DFT results

Within HSE06+SOC, rhombohedral Sb2TeS2 [R-3m, rhombohedral] is found to have a undoped conductivity over relaxation time (a, 600 K) of 0.00070 ×10¹⁸ per Ω m s, a undoped conductivity over relaxation time (a, 900 K) of 0.041 ×10¹⁸ per Ω m s, a undoped conductivity over relaxation time (c, 600 K) of 0.00028 ×10¹⁸ per Ω m s and a undoped conductivity over relaxation time (c, 900 K) of 0.017 ×10¹⁸ per Ω m s. Within HSE06+D3, rhombohedral SiCl3 [R-3, rhombohedral] ((0001) plane strained biaxially by -1.6%) is found to have a mean electron mass of 1.57 electron masses. Within r2SCAN, monoclinic Bi(IO3)3 [P21/c, monoclinic] is found to have a mean Bader basin volume (Bi) of 16.7 Å³, a mean Bader basin volume (I) of 16.6 Å³ and a mean Bader basin volume (O) of 15.2 Å³. trigonal In2HfF6 [P-3m1, trigonal] was studied in r2SCAN, where its bulk modulus equals 12 GPa. Pbcn MgNb2O6(100) on I-42d CuBS2(103) was studied in r²SCAN+rVV10 with HSE06 band edges, where its valence offset (film less substrate) equals -2.16 eV and its conduction offset (film less substrate) equals 0.282 eV. Within r2SCAN, orthorhombic Sr2BiAlS5 [Cmc21, orthorhombic] is found to have a largest Pockels coefficient of 5.01 pm/V, a largest n3r of 71.6 pm/V and a largest n3r over the permittivity along the field of 2.95 pm/V. rhombohedral Zr2WCo3 [R-3m, rhombohedral] was studied in r2SCAN, where its net moment equals 0.00 μB per atom. rhombohedral RbICl2 [R-3m, rhombohedral] was studied in r²SCAN+rVV10, where its electron density of states mass equals 2.2 m_e, its effective density of conduction states at 300 K equals 7.9e+19 per cm³, its distance to the next conduction band equals 3.43 eV, its hole mass equals 1.4 m_e, its hole density of states mass equals 3.5 m_e and its effective density of valence states at 300 K equals 1.6e+20 per cm³. monoclinic BaIn2O4 [P21/c, monoclinic] was studied in r2SCAN, where its electron Frohlich coupling equals 1.71, its electron polaron binding equals 84 meV, its electron polaron mass equals 0.39 m_e and its mean longitudinal polar phonon equals 48 meV. Within r²SCAN+U, tetragonal NiCrAsO6 [P42nm, tetragonal] is found to have a states at the Fermi level per eV per atom of its element (Ni 3d) of 0.21, a states at the Fermi level per eV per atom of its element (Cr 3d) of 0.29, a states at the Fermi level per eV per atom of its element (As 4s) of 0.005, a states at the Fermi level per eV per atom of its element (As 4p) of 0.012 and a states at the Fermi level per eV per atom of its element (O 2p) of 0.13. orthorhombic CaMgPt2 [Pmmm, orthorhombic] was studied in r2SCAN, where its absorption of a small sphere in water (400 to 700 nm) equals 24 μm²/μm³ and its absorption of a small sphere in water (700 to 1350 nm) equals 3.8 μm²/μm³. Within r²SCAN+rVV10, triclinic Cs4PtP2S8 [P-1, triclinic] is found to have a nearest neighbours (P–S) of 2.00 Å, a nearest neighbours (Pt–S) of 2.34 Å and a nearest neighbours (Cs–S) of 3.46 Å. A Vac_Hf-H_i pair in o-HfO2 [Pca21, orthorhombic] was studied in HSE06 (remark: the host may rearrange around v_Hf–H_i(0); v_Hf(0) can rearrange into a lower defect; the host may rearrange around v_Hf(0); v_Hf can rearrange into a lower defect), where its binding energy (positive if they attract) (between neutral defects) equals 5.50 eV. Within r2SCAN, the (11-1) surface of Cu2GaAlSe2S2 [C2] (ending in Cu over Se, from the bulk band edges) is found to have a surface ionization energy of 5.07 eV. Within HSEsol, tetragonal PbMg3Cd4Zn8Se16 [P-4m2, tetragonal] is found to have a volume of 25.2 Å³ per atom. Holes in orthorhombic Ca3BiP [Pnma, orthorhombic] was studied in r²SCAN+SOC (remark: The undoped crystal's own electrons and holes change the coefficient by 10 μV/K or more up to 10¹⁸ per cm³ at 900 K, and the second set's often at heavier doping and lower temperature too. Those values hang on the gap, and on giving electrons and holes the same relaxation time. r2SCAN usually makes a gap too narrow), where its highest power factor over relaxation time (with a coefficient of at least 100 microvolt per K, 300 K) equals 3.7 ×10¹⁰ W/(m K² s). monoclinic Ga2BAlN3P [Pm, monoclinic] was studied in SevenNet-l3i5 (machine-learned potential), where its lowest optical phonon at the zone centre (negative if imaginary) equals 126.2 cm⁻¹. Within PBEsol, orthorhombic InGa3As2Sb2 [Amm2, orthorhombic] (external pressure of 2 GPa) (remark: without LO-TO splitting) is found to have a top optical phonon of 240 cm⁻¹. tetragonal InSe [I4/mmm, tetragonal] (start: HSE06) was studied in GW (G₀W₀@HSE06), where its calculated band gap equals 0.24 eV. Experimentally, InSe (phase not stated) has a band gap of 1.2 eV (direct, bulk). Within r2SCAN, Fe2NiSi [F-43m] is found to have an interband ε2 (3 eV) of 14 and an interband ε2 (5 eV) of 7.8. Within r2SCAN, cubic Cu6TaNbSe8 [F-43m, cubic] is found to have a largest shear thickness coupling k2 of 1.0 %, a largest clamped film e31f of 0.14 C/m² and a largest harvesting figure of 0.31 GPa. glassy In2O3-ZnO-SnO2-ZrO2 (33.3 mol% SnO2, 19 mol% In2O3 and 13.1 mol% ZrO2, balance ZnO) was studied in r²SCAN+rVV10 (remark: a learned potential made the glass), where its density equals 6.392 g/cm³, its Young's modulus equals 119.010 GPa, its mean coordination of the cations equals 5.476, its mean bond length equals 2.090 Å and its formation energy equals -1.964 eV/atom. Within r²SCAN+rVV10, monoclinic AgCuSnTe3 [P21/m, monoclinic] is found to have an energy of formation of -0.08 eV per atom. Within r2SCAN, orthorhombic Ag2Au3Sn [Cmmm, orthorhombic] is found to have an electrons per atom (filled shells, Sn 5p) of 2.9 and a band centre from the Fermi level (filled shells, Sn 5p) of -4.03 eV.